With DFT-PBEsol, we obtain for RuTiSc (space group P-62m) a density of states N(E) averaged over approximately E_F ± 0.2 eV of 1.163 states/eV per atom, a VRH shear modulus G of 31.21 GPa, an aggregate Young's modulus Y (VRH) of 86.87 GPa, an elastic modulus C11 of 171.3 GPa, an elastic modulus C12 of 124.6 GPa and an elastic modulus C13 of 113.0 GPa. With WC, we obtain for Al₂Co₂RuFeTi₂ (space group P-4m2) a density of states N(E) averaged over approximately E_F ± 0.2 eV of 0.121 states/eV per atom. Calculations on ordered Zr₀.₅Ti₀.₅Sb(001) (space group P2₁) (t_film = 11.0 Å) with DFT (LDA) yield a density of states N(E) averaged over approximately E_F ± 0.2 eV of 0.688 states/eV per atom. Calculations on Ni₃MnS₄ (space group P-43m) (-2.25% equibiaxial strain in (110), other strain components zero) with DFT-HSE06 yield a density of states N(E) averaged over approximately E_F ± 0.2 eV of 0.337 states/eV per atom, an energy relative to the unstrained structure of 9.481 meV/atom and a mean in-plane stress (negative in compression) of -4.287 GPa. With r2SCAN+D3(BJ), we obtain for W₄C₃ (space group I4/mmm) a density of states N(E) averaged over approximately E_F ± 0.2 eV of 0.364 states/eV per atom. Calculations on HfScN₂ (space group P6₃/mmc) with HSE12s+SOC yield a density of states N(E) averaged over approximately E_F ± 0.2 eV of 0.224 states/eV per atom. Calculations on ZrHf₂S₄Te₂ (space group P3m1) (at p = 1 GPa) with DFT-r2SCAN yield a density of states N(E) averaged over approximately E_F ± 0.2 eV of 0.189 states/eV per atom. With MS0, we obtain for Sn₂Ge₃C (space group P3m1) a density of states N(E) averaged over approximately E_F ± 0.2 eV of 0.100 states/eV per atom. With DFT-r2SCAN, we obtain for Co₂PtAl₅ (space group I4/mmm) a density of states N(E) averaged over approximately E_F ± 0.2 eV of 0.476 states/eV per atom, a VRH shear modulus G of 63.42 GPa, an aggregate Young's modulus Y (VRH) of 168.4 GPa, an elastic modulus C11 of 282.6 GPa, an elastic modulus C12 of 87.75 GPa and an elastic modulus C13 of 148.1 GPa. Calculations on GaZn₂Ag (space group R3m) with DFT-PBEsol yield a density of states N(E) averaged over approximately E_F ± 0.2 eV of 0.275 states/eV per atom and a Fermi velocity averaged over the Fermi surface of 9.985 10⁵ m/s. With DFT-HSE06, we obtain for Ge₆SiC (space group R3m) a density of states N(E) averaged over approximately E_F ± 0.2 eV of 0.054 states/eV per atom. With DFT-PBEsol, we obtain for Cu₄AgCo₂Ru (space group R-3m) a density of states N(E) averaged over approximately E_F ± 0.2 eV of 1.014 states/eV per atom, a spin polarisation of the electronic states near the Fermi level of -58.73 % and a maximum local spin moment of 1.582 μ_B. With DFT (LDA), we obtain for CdHg2Mn2O5 (space group R3m) a density of states N(E) averaged over approximately E_F ± 0.2 eV of 0.228 states/eV per atom, a spin polarisation of the electronic states near the Fermi level of 59.45 % and a maximum local spin moment of 3.845 μ_B. Calculations on Ag₅CdSr (space group I-4m2) with DFT (LDA) (remark: doubtful) yield a density of states N(E) averaged over approximately E_F ± 0.2 eV of 0.405 states/eV per atom. Calculations on AuMg₃N (space group Pm-3m) with optB88-vdW yield a density of states N(E) averaged over approximately E_F ± 0.2 eV of 0.274 states/eV per atom, a VRH shear modulus G of 51.28 GPa, an aggregate Young's modulus Y (VRH) of 129.3 GPa, an elastic modulus C11 of 152.1 GPa, an elastic modulus C12 of 58.89 GPa and an elastic modulus C44 of 54.67 GPa. With DFT (LDA), we obtain for NiCoFe₂ (space group P4/mmm) (-4.5% (110) biaxial strain) a density of states N(E) averaged over approximately E_F ± 0.2 eV of 1.003 states/eV per atom, a Fermi velocity averaged over the Fermi surface of 2.686 10⁵ m/s, a spin polarisation of the electronic states near the Fermi level of -72.81 % and a maximum local spin moment of 2.715 μ_B. With DFT (LDA), we obtain for CuZnCa₂Ba₂ (space group Amm2) a density of states N(E) averaged over approximately E_F ± 0.2 eV of 1.019 states/eV per atom. Calculations on RhTi₂ (space group I4/mmm) with DFT-HSE06 yield a density of states N(E) averaged over approximately E_F ± 0.2 eV of 0.303 states/eV per atom and a Fermi velocity averaged over the Fermi surface of 5.623 10⁵ m/s. With DFT-PBEsol, we obtain for Cd₅CaAs₄ (space group P-3m1) a density of states N(E) averaged over approximately E_F ± 0.2 eV of 0.159 states/eV per atom, a VRH shear modulus G of 9.49 GPa, an aggregate Young's modulus Y (VRH) of 27.00 GPa, an elastic modulus C11 of 91.18 GPa, an elastic modulus C12 of 55.88 GPa and an elastic modulus C13 of 36.05 GPa. With v2-sregTM, we obtain for Fe₂YGeP (space group I4mm) ([110] axis strained uniaxially by +1.2%) a density of states N(E) averaged over approximately E_F ± 0.2 eV of 0.530 states/eV per atom. With DFT-r2SCAN, we obtain for ScHf2VC4 (space group P2/m) (-4.5% biaxial strain in the (010) plane) a density of states N(E) averaged over approximately E_F ± 0.2 eV of 0.174 states/eV per atom, an energy relative to the unstrained structure of 86.45 meV/atom and a mean in-plane stress (negative in compression) of -28.37 GPa. With DFT-r2SCAN, we obtain for PdSrSi (space group P6₃/mmc) a density of states N(E) averaged over approximately E_F ± 0.2 eV of 0.893 states/eV per atom, a direction-averaged Drude plasma frequency of 5.465 eV, an ab-plane unscreened plasma frequency of 6.572 eV, an intraband plasma frequency ω_p (E ∥ c) of 1.789 eV, a (ρλ)_avg over directions of 10.16 10⁻¹⁶ Ω m² and a basal-plane resistivity scaling figure of merit (ρ_0λ) of 7.231 10⁻¹⁶ Ω m². With DFT (LDA), we obtain for Hf2Sn2O (space group P-3m1) a density of states N(E) averaged over approximately E_F ± 0.2 eV of 0.476 states/eV per atom. With DFT-r2SCAN, we obtain for Mo₆V(10-11) (space group R-3m) (t_film = 3.7 Å) a density of states N(E) averaged over approximately E_F ± 0.2 eV of 1.041 states/eV per atom.